According to r2SCAN, GdZrAu2Ga2 intermetallic [#187] has a ħω_p of 3.84 eV, a root-mean-square Fermi velocity of 5.17 ×10⁵ m/s, a ρλ of 18.8 ×10⁻¹⁶ Ω m², a ħω_p,min of 3.64 eV, a largest intraband plasma frequency of 4.20 eV and a ρλ product along the best axis of 13.7 ×10⁻¹⁶ Ω m².